Simulation summary

Formula & Symmetry & Functional & Remark & Result \\
\hline
NiAu & P4/nmm & hybrid DFT (HSE06) & doubtful: the cell isn't fully relaxed & unit cell volume 59.52 Å³; number of atoms in the cell 4 \\
LaTiAsO$_{6}$ & P312 & DFT (r2SCAN) & - & unit cell volume (Z = 1) 113.9 Å³; volume per atom 12.66 Å³ \\
BiAlPd2Hf2 & I-42d & DFT (r2SCAN) & - & unit cell volume 502.1 Å³; number of formula units Z 4 \\
Ti9Mn9Al2 & P42/m & DFT (PBEsol) & - & unit cell volume 521.2 Å³; number of atoms in the cell 40 \\
BaSrSi$_{4}$ & I-4m2 & DFT (PBEsol) & - & unit cell volume 281.5 Å³; number of formula units Z 2; volume per atom 23.46 Å³ \\
Sn2Pb3Si3 & Amm2 & hybrid DFT (HSE06) & - & unit cell volume 493.4 Å³; number of formula units Z 2; volume per atom 30.84 Å³ \\
Ge$_{3}$Te$_{4}$ & R-3m & optB86b-vdW & - & unit cell volume (hexagonal axes, Z = 3) 574.4 Å³ \\
Zr$_{6}$FeZn$_{5}$ & Immm & DFT (PBEsol) & - & unit cell volume 418.4 Å³; number of atoms in the cell 24 \\
CuTaO$_{2}$F$_{2}$ & Cmcm & DFT (r2SCAN) & - & unit cell volume (Z = 4) 314.6 Å³; volume per atom 13.11 Å³ \\
CoNi$_{3}$Be$_{4}$ & Im-3m & DFT (r2SCAN) & - & unit cell volume 137.3 Å³; number of formula units Z 2; volume per atom 8.580 Å³ \\
CsSn2Ta3O10 & Amm2 & DFT (PBE) & - & unit cell volume (32 atoms) 502.4 Å³ \\
PdNiGeSi & Pmn2$_{1}$ & DFT (PBE) & - & unit cell volume (8 atoms) 115.7 Å³ \\
Ca$_{2}$Pt$_{2}$Zn$_{15}$ & R-3m & DFT (r2SCAN) & - & unit cell volume (hexagonal axes) 900.6 Å³; number of atoms in the cell 57 \\
CaCuN & P4$_{2}$/mmc & DFT (r2SCAN) & - & unit cell volume (Z = 2) 90.66 Å³ \\
Cu2GeSe2Te & Imm2 & PET-MAD-S 1.6 (machine-learned potential) & - & unit cell volume 278.7 Å³; number of atoms in the cell 12 \\
BaSrCu2As4 & Amm2 & DFT (r2SCAN) & - & unit cell volume 352.5 Å³; number of formula units Z 2 \\
La$_{3}$Al$_{7}$ & Cmcm & DFT (r2SCAN) & - & unit cell volume 977.6 Å³; number of atoms in the cell 40; volume per atom 24.44 Å³ \\
Li$_{16}$Sb$_{2}$N$_{8}$O & R-3 & DFT (PBE) & - & unit cell volume (hexagonal axes, Z = 3) 800.7 Å³; volume per atom 9.886 Å³ \\
tetragonal SiS2 & I-42d & OFR2 & - & unit cell volume (12 atoms) 259.7 Å³ \\
RuGe & P6/mmm & HSEsol & - & unit cell volume (6 atoms) 95.91 Å³; volume per atom 15.98 Å³ \\
AgIn2 & R-3m & r2SCAN+rVV10 & - & unit cell volume (hexagonal axes) 200.9 Å³; number of formula units Z 3 \\
Zr$_{3}$Zn$_{2}$In & P4/mmm & DFT (r2SCAN) & - & unit cell volume 117.0 Å³; number of formula units Z 1; volume per atom 19.50 Å³ \\
FeCuMn4O8 & F-43m & DFT (PBEsol) & - & unit cell volume (Z = 4) 542.9 Å³ \\
Ca$_{2}$OF$_{2}$ & Cmmm & DFT (PBEsol) & - & unit cell volume 143.8 Å³; number of formula units Z 2; volume per atom 14.38 Å³ \\